DFT results

KAg$_2$GeF$_8$ (P$\bar{1}$) / r2SCAN meta-GGA / electrons per atom (filled shells, Ge 4p): 0.7 / band centre from the valence band top (filled shells, Ge 4p): -5.96 eV / electrons per atom (filled shells, F 2p): 5.6 / band centre from the valence band top (filled shells, F 2p): -3.68 eV
Pd$_{12}$Cu$_6$Sn (R$\bar{3}$) / r2SCAN meta-GGA / electrons per atom (filled shells, Pd 4d): 9.4 / band centre from the Fermi level (filled shells, Pd 4d): -2.63 eV / electrons per atom (filled shells, Cu 3d): 9.8 / band centre from the Fermi level (filled shells, Cu 3d): -2.12 eV / electrons per atom (filled shells, Sn 5s): 1.3 / band centre from the Fermi level (filled shells, Sn 5s): -8.46 eV
Rb4OBrCl (Cmcm) / r2SCAN+rVV10 / electrons per atom (filled shells, Rb 4p): 6.0 / band centre from the valence band top (filled shells, Rb 4p): -11.95 eV / electrons per atom (filled shells, O 2p): 5.4 / band centre from the valence band top (filled shells, O 2p): -0.66 eV / electrons per atom (filled shells, Br 4p): 5.7 / band centre from the valence band top (filled shells, Br 4p): -4.26 eV
NaLaW$_2$O$_8$ (I$\bar{4}$) / r2SCAN meta-GGA / electrons per atom (filled shells, La 5d): 1.0 / band centre from the valence band top (filled shells, La 5d): -2.86 eV / electrons per atom (filled shells, La 4f): 0.2 / band centre from the valence band top (filled shells, La 4f): -1.81 eV / electrons per atom (filled shells, W 5d): 3.1 / band centre from the valence band top (filled shells, W 5d): -3.56 eV
C30H18N6 (P-1) / r2SCAN+rVV10 / electrons per atom (filled shells, C 2p): 2.7 / band centre from the valence band top (filled shells, C 2p): -5.09 eV / electrons per atom (filled shells, H 1s): 0.7 / band centre from the valence band top (filled shells, H 1s): -5.89 eV / electrons per atom (filled shells, N 2p): 3.5 / band centre from the valence band top (filled shells, N 2p): -3.89 eV
NaCdScF$_6$ (P4$_2$nm) / r2SCAN meta-GGA / electrons per atom (filled shells, Cd 4d): 9.9 / band centre from the valence band top (filled shells, Cd 4d): -4.36 eV / electrons per atom (filled shells, Sc 3d): 1.0 / band centre from the valence band top (filled shells, Sc 3d): -2.04 eV / electrons per atom (filled shells, F 2p): 5.7 / band centre from the valence band top (filled shells, F 2p): -1.39 eV
B<sub>4</sub>Rh<sub>4</sub>Tm (Ccce) / r2SCAN meta-GGA / electrons per atom (filled shells, Tm 5d): 1.9 / band centre from the Fermi level (filled shells, Tm 5d): -3.77 eV / electrons per atom (filled shells, Rh 4d): 8.1 / band centre from the Fermi level (filled shells, Rh 4d): -3.72 eV / electrons per atom (filled shells, B 2p): 2.4 / band centre from the Fermi level (filled shells, B 2p): -4.98 eV
TiGeSb (P4/nmm) / r2SCAN meta-GGA / electrons per atom (filled shells, Ti 3d): 3.0 / band centre from the Fermi level (filled shells, Ti 3d): -1.56 eV / electrons per atom (filled shells, Ge 4s): 1.4 / band centre from the Fermi level (filled shells, Ge 4s): -8.58 eV / electrons per atom (filled shells, Ge 4p): 2.8 / band centre from the Fermi level (filled shells, Ge 4p): -3.51 eV
Mo$_3$NiB$_3$ (Cmcm) / r2SCAN meta-GGA / electrons per atom (filled shells, Mo 4d): 5.1 / band centre from the Fermi level (filled shells, Mo 4d): -3.66 eV / electrons per atom (filled shells, Ni 3d): 8.7 / band centre from the Fermi level (filled shells, Ni 3d): -2.97 eV / electrons per atom (filled shells, B 2p): 2.5 / band centre from the Fermi level (filled shells, B 2p): -5.06 eV
Ba2GeS5 (Cm) / r2SCAN+rVV10 / electrons per atom (filled shells, Ba 5p): 6.0 / band centre from the valence band top (filled shells, Ba 5p): -12.65 eV / electrons per atom (filled shells, Ge 4s): 1.2 / band centre from the valence band top (filled shells, Ge 4s): -10.19 eV / electrons per atom (filled shells, Ge 4p): 2.3 / electrons per atom (filled shells, S 3p): 4.8
NaRaH$_3$ (Pm$\bar{3}$m) / r2SCAN meta-GGA / electrons per atom (filled shells, H 1s): 1.6 / band centre from the valence band top (filled shells, H 1s): -1.13 eV
Rb$_3$CdMn$_2$Cl$_9$ (P$\bar{3}$m1) / r2SCAN+U+rVV10 / electrons per atom (filled shells, Rb 4p): 6.0 / band centre from the valence band top (filled shells, Rb 4p): -9.15 eV / electrons per atom (filled shells, Cd 4d): 10 / band centre from the valence band top (filled shells, Cd 4d): -7.17 eV / electrons per atom (filled shells, Mn 3d): 5.2 / band centre from the valence band top (filled shells, Mn 3d): -2.57 eV